First-principles data

At the r2SCAN's bands fitted to HSE06's (with spin-orbit coupling) level, RaBa2PbTe4 (Cmmm) (temperature: 600, bands: hse06, doping: 21) shows a band gap of the bands used, in HSE06 with spin-orbit coupling, negative for an overlap of 1.94 eV.

At the r2SCAN's bands fitted to HSE06's (with spin-orbit coupling) level, mercury(II) sulfide (Pnma) (temperature: 600, bands: hse06, doping: 19) shows a band gap of the bands used, in HSE06 with spin-orbit coupling, negative for an overlap of 2.62 eV.